Calculated properties

| formula | symmetry | system | experimental value | theory | calculated Eg [eV] |
|---|---|---|---|---|---|
| BaAu2GeS4 | I222 | - | - | HSE06 | 1.6 |
| GaNaCs2P2 | #72 | - | - | HSEsol | 2.1 |
| GaInSe2 | #160 | - | - | DD-RSH-CAM with spin-orbit coupling | 1.6 |
| HfNF | #166 | - | - | r2SCAN+rVV10 | 2.8 |
| VO2F | P4/mmm | on the lattice of NbO2F | - | r2SCAN | 0.0 |
| wurtzite MnO | #186 | - | MnO (Fm-3m): band gap = 3.6 eV (298 K) | r2SCAN+U | 1.1 |
| InCsSCl2 | #62 | - | - | an optimally tuned hybrid with spin-orbit coupling | 5.1 |
| NbSi2 | #180 | keeping the MoSi2 lattice | unstrained NbSi2 (P6222): band gap = 0 eV (a metal, no gap) | r2SCAN | 0.0 |
| K3SbSe4 | R3c | - | - | r2SCAN+rVV10 | 1.8 |
| Zn2CaTe3 | #156 | under 2 GPa pressure | - | PBE | 1.2 |
| Al2S3 | R-3c | - | Al2S3 (wurtzite): band gap = 4.1 eV (298 K) | HSEsol | 3.3 |
| ZnGeN2 | R-3m | -3.6% biaxial strain in the (0001) plane | unstrained ZnGeN2 (Pna21): band gap = 3.2 eV | PBE0@PBE | 3.0 |